DFT (PBEsol) run on CdZn5O6 in R3 finished: volume of the conventional unit cell (hexagonal axes) = 449.9 Å³, number of atoms in the cell = 36